Computed values

r²SCAN+rVV10 gives Ag(C₄H₄N₂)(NO₂) in C2/c an E_hull of 469 meV per atom, a cohesive energy (E_coh) of 4.56 eV per atom and a ρ_calc of 2.72 g/cc. r²SCAN gives AgBi₂ScS₅ in Cmc2₁ an E_hull of 68 meV per atom, a cohesive energy (E_coh) of 3.72 eV per atom, a ρ_calc of 5.66 g/cc and a formation energy with SOC of -0.738 eV per atom. r²SCAN+rVV10 gives KGeF₃ in P2₁/m an E_hull of 85 meV per atom, a cohesive energy (E_coh) of 4.19 eV per atom and a ρ_calc of 3.19 g/cc. r²SCAN gives BaSnO₃ in R3̄m an E_hull of 114 meV per atom, a cohesive energy (E_coh) of 5.11 eV per atom, a ρ_calc of 6.55 g/cc and a formation energy with SOC of -2.344 eV per atom. When BaSnO3 (Pm-3m) is measured, the density is 7.24 g/cm³. r²SCAN+rVV10 predicts that C₃₀H₂₄Cl₂N₈O₂ in P1̄ has an E_hull of 328 meV per atom, a cohesive energy (E_coh) of 5.06 eV per atom and a ρ_calc of 1.49 g/cc. r²SCAN+rVV10 predicts that C12H10B2N2O2 in P21/c has an E_hull of 258 meV per atom, a cohesive energy (E_coh) of 5.40 eV per atom and a ρ_calc of 1.47 g/cc. r²SCAN+rVV10 predicts that Rb₄Zr₃Te₁₆ in C2/c has an E_hull of 0.0 meV per atom, a cohesive energy (E_coh) of 3.51 eV per atom, a ρ_calc of 5.34 g/cc and a formation energy with SOC of -0.834 eV per atom. r²SCAN gives Li3Sc(BO3)2 in P21/c an E_hull of 0.0 meV per atom, a cohesive energy (E_coh) of 5.98 eV per atom and a ρ_calc of 2.65 g/cc. r²SCAN gives LiGdRhSb in F4̄3m an E_hull of 46 meV per atom, a cohesive energy (E_coh) of 4.28 eV per atom, a ρ_calc of 8.76 g/cc and a formation energy with SOC of -0.886 eV per atom. r²SCAN predicts that KNbTeO₆ in Ima2 has an E_hull of 0.0 meV per atom, a cohesive energy (E_coh) of 4.99 eV per atom, a ρ_calc of 4.31 g/cc and a formation energy with SOC of -2.032 eV per atom. r²SCAN+U predicts that FeNbO₃F in P2₁/m has an E_hull of 26 meV per atom and a ρ_calc of 4.78 g/cc. r²SCAN gives NaSr₃TaS₆ in R3̄c an E_hull of 6 meV per atom, a cohesive energy (E_coh) of 4.84 eV per atom, a ρ_calc of 4.17 g/cc and a formation energy with SOC of -1.914 eV per atom. r²SCAN predicts that CrRe₂Se₄ in P1 has an E_hull of 66 meV per atom, a cohesive energy (E_coh) of 4.58 eV per atom, a ρ_calc of 8.45 g/cc and a formation energy with SOC of -0.458 eV per atom. r²SCAN+U gives Ba₂PmUO₆ in Fm3̄m (remark: 4f levels left out) an E_hull of 0.0 meV per atom, a ρ_calc of 7.12 g/cc and a M_tot (excl. 4f) of 0.00 μB per formula unit. r²SCAN+U gives BaIn₂CrF₈ in P1̄ an E_hull of 82 meV per atom and a ρ_calc of 4.88 g/cc. r²SCAN gives Ca₅Mo₂N₇ in P1̄ an E_hull of 11 meV per atom, a cohesive energy (E_coh) of 5.12 eV per atom and a ρ_calc of 3.71 g/cc. r²SCAN+rVV10 gives Rb₂SnI₂Br₄ in I4/m an E_hull of 9 meV per atom, a cohesive energy (E_coh) of 2.81 eV per atom, a ρ_calc of 4.41 g/cc and a formation energy with SOC of -1.257 eV per atom. r²SCAN+rVV10 gives C8H10N2O7S in P-1 an E_hull of 144 meV per atom, a cohesive energy (E_coh) of 4.82 eV per atom and a ρ_calc of 1.72 g/cc. r²SCAN+U gives Sr9Co2Mn5O21 in C2/c an E_hull of 2 meV per atom and a ρ_calc of 5.27 g/cc. r²SCAN+U gives RbU(PO4)2 in P-3m1 an E_hull of 11 meV per atom and a ρ_calc of 3.99 g/cc. r²SCAN+U predicts that Li2ScTiO4 in Imm2 has an E_hull of 6 meV per atom and a ρ_calc of 3.67 g/cc. r²SCAN predicts that Rb₂MgHF₃ in Immm has an E_hull of 16 meV per atom, a cohesive energy (E_coh) of 3.76 eV per atom and a ρ_calc of 3.69 g/cc. r²SCAN predicts that EuCdB₅O₁₀ in P2₁/c has an E_hull of 0.0 meV per atom, a cohesive energy (E_coh) of 6.28 eV per atom and a ρ_calc of 4.88 g/cc. r²SCAN+rVV10 gives C₇H₁₀S₂ in Fdd2 an E_hull of 137 meV per atom, a cohesive energy (E_coh) of 4.43 eV per atom and a ρ_calc of 1.47 g/cc.